MnP-type zirconium monotelluride by r²SCAN → shear modulus 49.4 GPa, tensile modulus 125 GPa, Poisson's ratio ν 0.27, calculated density 7.33 g cm⁻³, modulus of hydrostatic compression 90.6 GPa, universal elastic anisotropy (AU) 0.96
cotunnite-type barium dihydride by r²SCAN → high-frequency dielectric constant ε∞ 3.94, ionic permittivity 6.52, index of refraction 1.99, linear birefringence 0.038, normal-incidence reflectance below the band gap 0.109, high-frequency polarizability α∞ 6.56 Å³ per formula unit
Tb₂SiI₂ (P3̄m1) by r2SCAN+rVV10 → conduction-band density-of-states effective mass 1.0 m_0, effective density of states at the conduction band edge at 300 K 2.6e+19 per cm³, energy separation to the next conduction band 2.69 eV, hole mass 0.90 m_0, mh* (DOS) 1.8 m_0, valence-band effective DOS at 300 K 6.3e+19 per cm³
Rb2VBr6 (Immm) by r2SCAN+U+rVV10 → Pugh's ductility index (B/G) 2.35, speed of longitudinal sound waves 2.59 km/s, transverse elastic wave velocity vt 1.35 km/s, mean sound velocity vm 1.51 km/s, Debye temperature TD 143 K, κph,min 0.30 W m-1 K-1
MnCo (Imma) by r²SCAN → maximum magnetic moment on an individual atom 3.51 μB, magnetization 2.47 T, absolute value of the spin polarization at EF 34 %, energy change from FM to the most stable non-FM ordering 14 meV per magnetic atom
Ba₂PdO₂F₂ (I4/mmm) by r²SCAN → magnetization M 0.02 μB/atom
P42/mnm GeO2(100) on Cmc21 Y3GaO6(110) by r2SCAN+rVV10 → work of separation 1.24 J m⁻², shortest film–substrate distance 1.89 Å, potential step due to the interface dipole 1.97 eV
HfPdCuIn (F4̄3m), under biaxial strain of +4.5% in the (110) plane, other dimensions fixed by SevenNet-l3i5 (machine-learned potential) (remark: without LO-TO splitting) → highest-frequency Γ mode without LO–TO splitting 143 1/cm